Computed values

Cu$_2$ZnGeTe$_4$ (001)/molybdenum trioxide (100) heterojunction; r2SCAN+rVV10 with HSE06 band edges; barrier height for holes going from the film to the substrate 2.94 eV; barrier height for electrons going from the substrate to the film 0.13 eV
gallium phosphide (110)/beryllium telluride (110) heterojunction; hybrid DFT (HSE06); barrier height for holes going from the film to the substrate -0.41 eV
monoclinic alumina (100)/gallium phosphide (110) heterojunction; r2SCAN+rVV10 with HSE06 band edges; barrier height for holes going from the film to the substrate -1.85 eV; barrier height for electrons going from the substrate to the film 2.58 eV
InGaP$_2$ (100) [zincblende (110)]/AlInP$_2$ (100) [zincblende (110)] heterojunction; hybrid DFT (HSE06) (remark: not checked against measurements); barrier height for holes going from the film to the substrate 0.25 eV; barrier height for electrons going from the substrate to the film -0.14 eV
NiSi$_3$P$_4$ (102)/cubic zinc sulfide (110) heterojunction; r2SCAN+rVV10 with HSE06 band edges; barrier height for holes going from the film to the substrate 1.93 eV; barrier height for electrons going from the substrate to the film -0.562 eV
strontium titanate (110)/HfGeTe$_4$ (010) heterojunction; r2SCAN+rVV10 with HSE06 band edges; barrier height for holes going from the film to the substrate -2.35 eV; barrier height for electrons going from the substrate to the film 0.33 eV
polar orthorhombic zirconia (210)/hexagonal gallium nitride (11-20) heterojunction; r2SCAN+rVV10 with HSE06 band edges; barrier height for holes going from the film to the substrate -1.47 eV; barrier height for electrons going from the substrate to the film 0.83 eV; vs lab value: the interface of GaN with ZrO2: valence band offset 1 eV (GaN's edge is the higher, film, ZrO2 by atomic layer deposition, XPS), conduction band offset 1.2 eV (ZrO2's edge is the higher, film, ZrO2 by atomic layer deposition, XPS)
zinc tin phosphide (100)/AlInP$_2$ (001) [zincblende (100)] heterojunction, fit 3; r2SCAN+rVV10 with dielectric-dependent hybrid r2SCAN band edges (remark: not checked against measurements); barrier height for holes going from the film to the substrate 0.40 eV; barrier height for electrons going from the substrate to the film -0.20 eV
triclinic HZO (001) [baddeleyite (001)]/gadolinium scandate (110) heterojunction; r2SCAN+rVV10 with HSE06 band edges (remark: 4f levels left out); barrier height for holes going from the film to the substrate -0.530 eV; barrier height for electrons going from the substrate to the film -1.44 eV
RuAl$_2$ (111)/HgCdTe$_2$ (100) [zincblende (110)] heterojunction; r2SCAN+rVV10 with HSE06 band edges; barrier height for holes going from the film to the substrate 0.99 eV; barrier height for electrons going from the substrate to the film 1.15 eV
thallium antimony telluride (10-14)/magnesium fluoride (100) heterojunction; r2SCAN+rVV10 with HSE06 band edges; barrier height for holes going from the film to the substrate 6.67 eV
gallium arsenide (110)/titanium dioxide (112) [I4$_1$/amd] heterojunction; r2SCAN+rVV10 with HSE06 band edges; barrier height for holes going from the film to the substrate 3.35 eV; barrier height for electrons going from the substrate to the film 1.06 eV
Si$_3$Ge (110) [diamond structure (100)]/magnesium telluride (11-20) heterojunction; r2SCAN+rVV10 with HSE06 band edges; barrier height for holes going from the film to the substrate 0.776 eV; barrier height for electrons going from the substrate to the film -1.51 eV
lanthanum oxyorthosilicate (100)/Ca$_3$VN$_3$ (100) heterojunction; r2SCAN+rVV10 with HSE06 band edges; barrier height for holes going from the film to the substrate -3.91 eV; barrier height for electrons going from the substrate to the film 0.42 eV
germanium selenide (100)/rhombohedral gallium oxide (10-11) heterojunction; r2SCAN+rVV10 with HSE06 band edges; barrier height for holes going from the film to the substrate 3.68 eV; barrier height for electrons going from the substrate to the film 0.373 eV
F-43m AlP(110) on Cmcm AgCuS(010); r2SCAN+rVV10 with HSE06 band edges; barrier height for holes going from the film to the substrate -1.08 eV; barrier height for electrons going from the substrate to the film 0.0614 eV
Fm-3m KF(100) on R-3m RbSmSe2(10-14); r2SCAN+rVV10 with HSE06 band edges (remark: 4f levels left out); barrier height for holes going from the film to the substrate -4.76 eV; barrier height for electrons going from the substrate to the film 1.13 eV
Pm-3m ScF3(100) on Fd-3m Co3O4(100); r2SCAN+rVV10 with HSE06 band edges; barrier height for holes going from the film to the substrate -2.62 eV; barrier height for electrons going from the substrate to the film 2.97 eV
yttrium niobate (22-1)/silicon (111) heterojunction; r2SCAN+rVV10 with HSE06 band edges; barrier height for holes going from the film to the substrate -4.41 eV; barrier height for electrons going from the substrate to the film -0.35 eV
silver molybdate (110)/rubidium chloride (110) heterojunction; r2SCAN+rVV10 with HSE06 band edges; barrier height for holes going from the film to the substrate 1.05 eV; barrier height for electrons going from the substrate to the film -1.75 eV
indium nitride (10-10)/silver selenate (001) heterojunction; r2SCAN+rVV10 with HSE06 band edges; barrier height for holes going from the film to the substrate -0.39 eV; barrier height for electrons going from the substrate to the film -1.74 eV
thulium oxyiodide (001)/monoclinic gallium oxide (100) heterojunction; r2SCAN+rVV10 with HSE06 band edges (remark: 4f levels left out); barrier height for holes going from the film to the substrate 1.68 eV; barrier height for electrons going from the substrate to the film 1.52 eV
lanthanum phosphide (100)/RbSmO$_2$ (0001) heterojunction; r2SCAN+rVV10 with HSE06 band edges (remark: 4f levels left out); barrier height for holes going from the film to the substrate 0.17 eV; barrier height for electrons going from the substrate to the film -4.64 eV
zinc gallate (100)/zinc rhodium oxide (100) heterojunction; r2SCAN+rVV10 with HSE06 band edges; barrier height for holes going from the film to the substrate -1.95 eV; barrier height for electrons going from the substrate to the film -0.466 eV
Fm-3m SnTe(110) on I4/mmm Cs2HgO2(001), fit 2; r2SCAN+rVV10 with HSE06 band edges; barrier height for holes going from the film to the substrate 2.32 eV; barrier height for electrons going from the substrate to the film -0.835 eV
I41/a CaWO4(001) on P63mc CdSe(11-20); r2SCAN+rVV10 with HSE06 band edges; barrier height for holes going from the film to the substrate -2.81 eV; barrier height for electrons going from the substrate to the film 1.32 eV
Si$_3$Ge (112) [diamond structure (110)]/lead selenide (110) heterojunction; r2SCAN+rVV10 with HSE06 band edges; barrier height for holes going from the film to the substrate 0.26 eV
cubic cadmium selenide (110)/copper gallium telluride (110) heterojunction; hybrid DFT (HSE06); barrier height for holes going from the film to the substrate -1.19 eV
potassium fluoride (100)/InGaAs$_2$ (001) [zincblende (100)] heterojunction; r2SCAN+rVV10 with HSE06 band edges; barrier height for holes going from the film to the substrate -4.31 eV; barrier height for electrons going from the substrate to the film 3.53 eV
strontium oxide (100)/Sr$_3$P$_2$O$_8$ (01-12) heterojunction; r2SCAN+rVV10 with HSE06 band edges; barrier height for holes going from the film to the substrate 2.07 eV; barrier height for electrons going from the substrate to the film -0.692 eV
t-ZrO$_2$ (101)/ε-GaSe (0001) heterojunction; r2SCAN+rVV10 with HSE06 band edges; barrier height for holes going from the film to the substrate -1.92 eV; barrier height for electrons going from the substrate to the film 1.99 eV
potassium phosphide (10-10)/MgAl$_2$Se$_4$ (0001) heterojunction; r2SCAN+rVV10 with HSE06 band edges; barrier height for holes going from the film to the substrate 1.66 eV; barrier height for electrons going from the substrate to the film 0.575 eV